Computed values

LiZrPdAl (P-43m) was studied in rMS-RPBEl, where its unit cell volume equals 259.5 Å³ and its number of atoms in the cell equals 16.
Within LDA, Co2Cu2In2BiSb (Pm) is found to have a volume of the unit cell (Z = 1) of 131.3 Å³ and a volume per atom of 16.41 Å³.
Within LAK, HfTi2SiC4 (P3m1) is found to have a cell volume V of 106.8 Å³, a number of atoms in the cell of 8 and a volume per atom of 13.35 Å³.
Within PET-OMAD-S (machine-learned potential), Hf3Ag (Pm-3n) is found to have a volume of the conventional unit cell of 160.5 Å³ and a number of formula units Z of 2.
SnGe2STe2 (P-3m1) was studied in PET-OMat-S (machine-learned potential), where its cell volume equals 158.1 Å³ and its number of formula units Z equals 1.
Within r2SCAN, LaMgSiH (P4/nmm) is found to have a volume of the unit cell of 149.9 Å³, a number of atoms in the cell of 8 and a volume per atom of 18.74 Å³.
Within HSEsol, Ga15Al16Si2As31 (R3m) is found to have a unit cell volume (hexagonal axes) of 4307 Å³, a number of formula units Z of 3 and a volume per atom of 22.43 Å³.
Within PET-MAD-S 1.6 (machine-learned potential), ordered Cd0.5Hg0.5Se0.5Te0.5 (R3m) is found to have a conventional cell volume (hexagonal axes) of 388.2 Å³ and a number of atoms in the cell of 12.
Within r2SCAN+D4, Bi4As2Te3 (P-3m1) is found to have a volume of the conventional unit cell (9 atoms) of 287.5 Å³.
Within optB88-vdW, CaIrO3 (Cmcm) (remark: doubtful) is found to have a volume of the unit cell (20 atoms) of 230.8 Å³.
Within MACE-MPA-0 (machine-learned potential), InGa5P2As4 (P3m1) is found to have a cell volume V of 284.9 Å³, a number of atoms in the cell of 12 and a volume per atom of 23.74 Å³.
Within r2SCAN, Na3LiRuO5 (P-1) is found to have a volume of the conventional unit cell of 220.6 Å³ and a number of atoms in the cell of 20.